- Al4SbAs3 (Pmm2): revPBE cell volume V 204.2 Å³, number of atoms in the cell 8
- Li3Sc3Mo4S14 (P1): r2SCAN cell volume V (24 atoms) 470.4 Å³, volume per atom 19.60 Å³
- ZnPSe3 (R-3): r²SCAN+rVV10 cell volume V (hexagonal axes, Z = 6) 683.0 Å³
- Zn4As2IBr (I-4): LDA cell volume V 397.5 Å³, number of formula units Z 2
- Zn3Hg2S4Se (I-4m2): PBEsol cell volume V 444.1 Å³, number of atoms in the cell 20, volume per atom 22.21 Å³
- Cd2PbS3 (Cmmm): PET-MAD-S 1.6 (machine-learned potential) cell volume V (Z = 2) 303.9 Å³
- Mn2Ca2C3 (C2/m): r2SCAN cell volume V 190.7 Å³, number of atoms in the cell 14, volume per atom 13.62 Å³
- CuMnWReTa4 (Pmm2): PET-OMat-S (machine-learned potential) cell volume V 380.1 Å³, number of atoms in the cell 24, volume per atom 15.84 Å³
- In2CuAgS4 (C2): MACE-MPA-0 (machine-learned potential) cell volume V 377.1 Å³, number of atoms in the cell 16
- fcc copper: PBE cell volume V (4 atoms) 47.91 Å³
- K6BrCl5 (C2/m): r²SCAN+rVV10 cell volume V 745.2 Å³, number of atoms in the cell 24
- Sc2Ba3O7 (I4/mmm): SCAN+rVV10 cell volume V 374.0 Å³, number of atoms in the cell 24
- Ag5Se2S (Imm2): PBEsol cell volume V (16 atoms) 331.3 Å³
- KNaCdTe2 (I-4m2): r2SCAN cell volume V (10 atoms) 339.8 Å³
- PbCdSe2 (R-3m): PET-OMAD-S (machine-learned potential) cell volume V (hexagonal axes, Z = 3) 302.2 Å³
- BaSeAs2O8 (C2/m): SevenNet-0 (machine-learned potential) cell volume V (Z = 2) 377.7 Å³